Simulation summary

[PBE] CsCl-type RbF: cell volume V (Z = 1) = 41.22 Å³
[PBEsol] Li3BiSe4 (I-42m): cell volume V = 404.6 Å³, number of atoms in the cell = 16